We ran r2SCAN+rVV10 on HgBiAs (space group R3m) and found that its states at Fermi level with spin-orbit coupling is 0.19 per eV per atom. We ran HSE06+D3(BJ) on SiSbSe3 (space group R-3) and found that its volume is 25 Å³ per atom. When CeAl2 (cerium dialuminide) (space group Fd-3m, no. 227) is calculated with r2SCAN meta-GGA, the electrons per atom (filled shells, Ce 5d) is 2.4, the band centre from the Fermi level (filled shells, Ce 5d) is -2.07 eV, the electrons per atom (filled shells, Ce 4f) is 1.1, the band centre from the Fermi level (filled shells, Ce 4f) is -0.43 eV, the electrons per atom (filled shells, Al 3p) is 2.0 and the band centre from the Fermi level (filled shells, Al 3p) is -2.87 eV. When In2SrSe4 (space group Cccm, no. 66) (T = 300 K) is calculated with r2SCAN+rVV10, the lattice thermal conductivity within one 100 nm grain (a) is 1.9 W/(m K), the lattice thermal conductivity within one 100 nm grain (b) is 1.0 W/(m K) and the lattice thermal conductivity within one 100 nm grain (c) is 1.0 W/(m K). When the (111) Heusler InCu2Ce surface is calculated with r2SCAN meta-GGA, the surface energy is 1.2 J/m². We ran r2SCAN meta-GGA on CuPd3 (space group I4/mmm, no. 139) and found that its electrons per atom (filled shells, Pd 4d) is 9.3, its band centre from the Fermi level (filled shells, Pd 4d) is -2.62 eV, its electrons per atom (filled shells, Cu 3d) is 9.8 and its band centre from the Fermi level (filled shells, Cu 3d) is -1.96 eV. We ran r2SCAN meta-GGA on Ce2O2Te (cerium oxytelluride) (space group I4/mmm, no. 139) and found that its field gradient Vzz (O) is 0.48 ×10²¹ V/m², its field gradient's asymmetry (O) is 0.65, its quadrupole coupling size (O) is 0.297 MHz, its highest NQR line (O) is 0.083 MHz, its field gradient Vzz (Te) is -1.14 ×10²¹ V/m² and its field gradient's asymmetry (Te) is 0.49. When PdCo3 (space group P63/mmc, no. 194) is calculated with r2SCAN meta-GGA, the states at the Fermi level is 0.44 per eV per atom.